## MnP$_2$O$_7$ (P2$_1$), at 600 K
r2SCAN+U results
phononic part of the thermal conductivity for heat flow along the crystallographic a axis: 3.3 W/(m K)
κ$_{ph}$ ∥ b: 2.1 W/(m K)
c-axis phonon thermal conductivity k$_{ph}$: 2.7 W/(m K)

## Fe7Co5Pd2 (P4/mmm), Zn substituting for Fe (site 3 of 4), 14.3% Zn
PBEsol+DMFT results
largest long-lived d-shell local moment in the paramagnetic state: 2.567 μ_B
maximum equal-time d-shell moment: 2.786 μ_B

## NbLaGe$_3$ (P6$_3$/mmc)
r2SCAN+rVV10, from the optical spectrum results
free-carrier plasma energy: 3.19 eV

## non-crystalline HfO$_2$-Nb$_2$O$_5$-La$_2$O$_3$ (molar ratio 84.4:9.8:5.8)
r2SCAN+rVV10 results
remark: a learned potential made the glass
density ρ: 8.20 g/cm3

## MgZrGa2 (P4/mmm)
r²SCAN results
shear modulus: 66.2 GPa
Young's modulus (Y): 160 GPa
ν: 0.21
density ρ: 5.93 g/cm3
bulk modulus B: 92.3 GPa
elastic anisotropy index Aᵁ: 0.04

## Y4Pd (I-42d)
r²SCAN results
ρλ along the worst axis: 71.0 ×10⁻¹⁶ Ω m²
spin polarization of the current: 52 %

## RhFeZnO$_4$ (Imma), at 600 K
r2SCAN+U results
lattice thermal conductivity along the a axis within a single 100 nm grain: 6.5 W/(m K)
b-axis lattice thermal conductivity of a single 100 nm grain: 7.8 W/(m K)
phonon thermal conductivity in the c direction inside one 100 nm grain: 5.4 W/(m K)

## BeSiAsP (Cc)
r²SCAN results
phonon contribution to the Helmholtz free energy (T = 50 K): 64 meV per atom
phonon contribution to the Helmholtz free energy (T = 100 K): 62 meV per atom
phonon contribution to the Helmholtz free energy (T = 200 K): 54 meV per atom
phonon contribution to the Helmholtz free energy (T = 298 K): 38 meV per atom
phonon contribution to the Helmholtz free energy (T = 600 K): -49 meV per atom
phonon contribution to the Helmholtz free energy (T = 1000 K): -219 meV per atom

## HfZrO$_4$ (HZO) (I4$_1$md), (103) surface plane, terminated by 2 O, with HfZr (out of Hf$_3$Zr), 2 O, 2 O and 2 O beneath, from the bulk band edges
r²SCAN results
VBM depth below vacuum: 8.28 eV

## Ac2Si2O7 (P21/c), (10-1) surface
r²SCAN results
VBM depth below vacuum: 6.45 eV

## Pd$_3$PtSe$_8$ (C2/m)
r2SCAN+D3(BJ) results
average distance from Se to its 3 nearest neighbors: 2.520 angstrom

## HgPbF$_4$ (I4/mcm)
r²SCAN results
energy above hull (E$_{hull}$): 2 meV per atom
cohesive energy per atom: 3.22 eV per atom
density ρ: 8.44 g/cm3
energy of formation including the spin-orbit interaction: -2.014 eV per atom

## fcc lithium
r²SCAN results
electron count per formula unit in the interstitial region: 0.83

## IrY$_4$Ge$_3$ (Pmm2)
r²SCAN results
n(Y 4d) per atom summed over filled states: 2.1
normalized first moment of the occupied Y 4d projected density of states about E$_F$: -2.11 eV
n(Ir 5d) per atom summed over filled states: 8.1
normalized first moment of the occupied Ir 5d projected density of states about E$_F$: -2.50 eV
n(Ge 4s) per atom summed over filled states: 1.3
normalized first moment of the occupied Ge 4s projected density of states about E$_F$: -8.85 eV

## SnGa$_2$Ag$_6$ (C2/c)
r²SCAN results
ρλ along the worst axis: 21.6 ×10⁻¹⁶ Ω m²

## Zn$_4$Au$_4$Pd$_3$ (Immm)
r²SCAN results
CIE L*: 86
a* value: 1
color parameter b*: 17
C*$_{ab}$: 17